Computed values

## P42/mnm GeO2(101) on Pmc21 AlInN2(010) [wurtzite (10-10)], fit 3
r2SCAN+rVV10 results
work of separation W$_{sep}$: 1.19 J m-2
shortest film–substrate distance: 1.98 angstrom
interfacial dipole energy: 1.25 eV

## rhombohedral NiRh$_3$Y$_2$ in R$\bar{3}$m
DFT (r2SCAN) results
reflectance (λ = 450 nm): 58 %
reflectance (λ = 550 nm): 57 %
reflectance (λ = 633 nm): 60 %
reflectance (λ = 650 nm): 61 %

## tetragonal CaInMg in P4/nmm, at 3 GPa
hybrid DFT (HSE06) results
calculated E$_{gap}$: 0.00 eV

## Ba4Ta2O9 in P63/m, Mo on Ta's site
r2SCAN with HSE06 band edges results
N$_{unpaired}$ (q = +1): 0.00
N$_{unpaired}$ (q = 0): 1
N$_{unpaired}$ (q = -1): 2
N$_{unpaired}$ (q = -2): 3
N$_{unpaired}$ (q = -3): 2

## orthorhombic CuSi$_4$Zr$_2$ in Cmcm
DFT (r2SCAN) results
interband imaginary permittivity ε″ at 0.5 eV: 34
interband imaginary permittivity ε″ at 0.75 eV: 35
interband imaginary permittivity ε″ at 1 eV: 38
interband imaginary permittivity ε″ at 1.25 eV: 29
interband imaginary permittivity ε″ at 1.5 eV: 26
interband imaginary permittivity ε″ at 2 eV: 23

## orthorhombic FO$_5$SeSrV in Pbca, F$_\text{i}$, in the growth that favours it most
r2SCAN with HSE06 band edges results
formation energy at the VBM for charge state +1: -0.79 eV
formation energy at the VBM for charge state 0: 1.56 eV
formation energy at the VBM for charge state -1: 4.23 eV

## tetragonal AsCeO$_2$Y in I4mm
DFT (r2SCAN) results
volume per atom: 17.8 Å³ per atom

## h-MnO$_3$Tm
r2SCAN+U results
V$_{zz}$ at the Mn nucleus: 1.54 ×10²¹ V/m²
η$_Q$(Mn): 0.15
magnitude of e²qQ/h at the Mn site: 12.3 MHz
frequency of the uppermost Mn NQR line: 3.66 MHz

## normal spinel Mg$_2$O$_4$Sn, electron transport
HSE06 with spin–orbit coupling results
S (600 K, doping 1e+18 cm⁻³): -438 μV K⁻¹
S (600 K, doping 1e+19 cm⁻³): -245 μV K⁻¹
S (600 K, doping 1e+20 cm⁻³): -89 μV K⁻¹

## tetragonal Cs$_2$I$_2$K$_2$O in I4/mmm
DFT (PBEsol) results
formation energy from the elements: -1.48 eV atom⁻¹

## monoclinic Ag$_2$HfS$_2$Se in C2/m, +1% uniaxial strain along [010]
hybrid DFT (HSE06) results
calculated smallest valence-to-conduction band gap at the same k-point: 2.121 eV
strain energy: 0.780 meV/atom
uniaxial normal stress (compression negative): 0.643 GPa

## orthorhombic CrCs$_2$O$_4$ in Pnma, V$_\text{O}^{0}$
r2SCAN+U results
vacancy-induced Δμ$_{tot}$: 0.00 Bohr magnetons